DFT results

Within PET-OMat-S (machine-learned potential), Np2Se5 (P42/nmc) is found to have a unit cell volume (14 atoms) of 322.1 Å³.